- Ba$_2$Pd$_4$In$_3$Sb (P$\bar{4}$m2): r²SCAN Fermi-level density of states g(E$_F$) in the presence of SOC 0.43 per eV per atom